Compound & Space group & Functional & Remark & Total magnetic moment [μB per formula unit] \\
\hline
MgSO4 & Cmcm & r2SCAN0 & - & 0.00 \\
Zn$_{8}$(NH$_{2}$)$_{8}$ClF$_{7}$ & P1, no. 1 & r2SCAN meta-GGA & - & 0.00 \\
TaV$_{2}$Ge$_{2}$C$_{2}$ & P-3m1, no. 164 & DFT (PBEsol) & - & 0.00 \\
Fe$_{4}$Al$_{3}$ & I4/mmm, no. 139 & DFT (PBEsol) & other calculations of this phase find no net moment & 7.48 \\
Co$_{6}$PdFe & Pmm2, no. 25 & DFT-LDA & another spin order may be lower & 12.38 \\
KCo$_{2}$Hg$_{9}$ & P6/mmm, no. 191 & DFT (PBE) & another spin order may be lower & 2.36 \\
Rb$_{4}$HfSe$_{4}$ & P4$_{2}$/nmc, no. 137 & r2SCAN+rVV10 & - & 0.00 \\
Na$_{2}$FeReO$_{6}$ & R-3, no. 148 & r2SCAN+U & - & 0.00 \\